Computed values

Within r²SCAN+D3(BJ)-ATM, lanthanum tantalate (C2/c) (remark: doubtful: it includes the strain energy of another functional's geometry) is found to have an E_f of -3.5 eV atom⁻¹.

Within DFT (r2SCAN), Ba4F14Zn3 (P-62m) is found to have a Pugh ratio (K/G) of 2.61, a speed of longitudinal sound waves of 4.52 km/s, a transverse acoustic velocity of 2.28 km/s, an average sound velocity of 2.55 km/s, a Debye temp. of 306 K and a glass limit of κ_lat of 0.82 W/(m K).

Within DFT (r2SCAN), In6S8Sc (Fm-3m) is found to have an E_f of -0.8 eV atom⁻¹.

As2I3PPb6 (C2/m) was studied in r²SCAN+rVV10, where its E_f equals -0.4 eV atom⁻¹.